DFT results

| crystal | space group | method | result | measured |
|---|---|---|---|---|
| Na2Ni5Co2O14 | C2 | r²SCAN+rVV10 | shear modulus of elasticity 37 GPa; Young's modulus 96 GPa | - |
| TiBeSi | P6_3/mmc | r2SCAN | cell volume per atom 12.6 Å³ per atom | - |
| NaFeTi3O8 | Cm | r²SCAN+U | mass per unit volume 4.00 g/cm^3; energy above the convex hull of competing phases 1 meV per atom | NaFeTi3O8 (freudenbergite, C2/m): density = 3.97 g/cm³ (calculated from X-ray cell) |
| Cs2SiF6 | Fm-3m | r2SCAN | a 8.885 angstrom | a = 8.89 Å (K2PtCl6 type (J1_1)) |
| Ta2Mo2CN | I-4m2 | PBE | calculated band gap 0.00 eV | - |
| In2Te | P-3m1 | r²SCAN+rVV10 | width of the spectral range with hyperbolic behavior 0.37 eV; C* 7; CIELAB lightness 66; a* value -2; color coordinate b* -7; lowest plasma energy ħω_p over all polarisations 1.55 eV | - |
| LiBeN | P2_1/c | HSE06 | calculated band gap 3.95 eV | - |
| Ga3Sb2As | Cmc2_1 | HSE06 | calculated band gap 0.95 eV | - |